Calculated properties

- Ni3Pt4Mn (I4/mmm, No. 139): r2SCAN (remark: doubtful) conventional cell volume (Z = 2) 216.5 Å³
- wolframite-type MgMoO4 (P2/c): LDA conventional cell volume 125.2 Å³, number of atoms in the cell 12, volume per atom 10.43 Å³
- Ni5VAs (P4/mmm, No. 123): r2SCAN conventional cell volume (Z = 1) 83.78 Å³
- MnMo (Cmmm, No. 65): PBEsol conventional cell volume 52.83 Å³, number of formula units Z 2
- VW3Se5Te3 (P3m1): rVV10 conventional cell volume 278.7 Å³, number of formula units Z 1
- In3Co2Ni (P4/mmm, No. 123): PBEsol conventional cell volume 88.22 Å³, number of formula units Z 1, volume per atom 14.70 Å³
- TiWC (R3m): PW91 conventional cell volume (hexagonal axes, 9 atoms) 114.9 Å³
- Pb2ZrTiO6 (P4/mmm): revPBE conventional cell volume (10 atoms) 138.4 Å³
- cesium hexafluorozirconate (Cs2ZrF6) (P-3m1, No. 164): SevenNet-0+D3(BJ) (machine-learned potential) conventional cell volume (9 atoms) 180.6 Å³
- GaHgNi2 (P42/mmc, No. 131): SevenNet-0 (machine-learned potential) conventional cell volume 228.1 Å³, number of formula units Z 4, volume per atom 14.26 Å³
- Rb2PtC2 (P-3m1): r2SCAN conventional cell volume 131.6 Å³, number of formula units Z 1
- chromium diboride (CrB2) (R-3m, No. 166): PBEsol conventional cell volume (hexagonal axes, 18 atoms) 138.4 Å³
- CaCoTiAs3O12 (R3c, No. 161): r2SCAN+U conventional cell volume (hexagonal axes, Z = 6) 1516 Å³
- SnSc6GeSe4 (C2/m, No. 12): PBEsol conventional cell volume 494.4 Å³, number of atoms in the cell 24, volume per atom 20.60 Å³
- In2PN (R3m, No. 160): PBE conventional cell volume (hexagonal axes) 252.0 Å³, number of formula units Z 3
- K3Bi3TeS2Se3 (Cm): PET-MAD-S 1.6 (machine-learned potential) conventional cell volume 733.9 Å³, number of formula units Z 2
- SmAuAs2 (P4/nmm): r2SCAN+rVV10 conventional cell volume (8 atoms) 166.2 Å³
- Hf5Sb3 (P63/mcm, No. 193): r2SCAN conventional cell volume 345.6 Å³, number of formula units Z 2
- Cr2Li5H13 (P1, No. 1): r2SCAN conventional cell volume 160.6 Å³, number of atoms in the cell 20
- CeNI (P4/nmm, No. 129): r2SCAN+rVV10 conventional cell volume 146.8 Å³, number of formula units Z 2
- Ge3SnO8 (C2/m): PBEsol conventional cell volume 242.1 Å³, number of formula units Z 2, volume per atom 10.09 Å³
- Ni2Cu3 (P-3m1, No. 164): PET-OMat-S (machine-learned potential) conventional cell volume (Z = 1) 63.74 Å³
- Al2GaSrSi (P-3m1, No. 164): PET-MAD-S 1.6 (machine-learned potential) conventional cell volume 232.5 Å³, number of atoms in the cell 10
- MnCaS2O8 (C2/m, No. 12): r2SCAN conventional cell volume (24 atoms) 309.4 Å³, volume per atom 12.89 Å³
- NiCo2Fe (P4/mmm, No. 123): PBEsol conventional cell volume 42.34 Å³, number of formula units Z 1, volume per atom 10.59 Å³
- Al2InGaN4 (C2/m, No. 12): PET-OMat-S (machine-learned potential) conventional cell volume 158.8 Å³, number of atoms in the cell 16
- Pt2CaGeSi (P4/nmm, No. 129): PBEsol conventional cell volume 178.2 Å³, number of atoms in the cell 10
- Fe2MgTlCl8 (P-1, No. 2): r2SCAN+U+rVV10 conventional cell volume 295.1 Å³, number of atoms in the cell 12
- gold (Au) (Fm-3m, No. 225): PBE conventional cell volume (4 atoms) 72.78 Å³, volume per atom 18.19 Å³
- Pb2HfTiO6 (I4/m): MACE-MPA-0 (machine-learned potential) conventional cell volume 267.1 Å³, number of formula units Z 2
- B2NAs (P3m1, No. 156): GFN1-xTB (tight binding) conventional cell volume 39.04 Å³, number of atoms in the cell 4
- SnGeSe2 (Pmc21): rev-vdW-DF2 conventional cell volume 203.4 Å³, number of atoms in the cell 8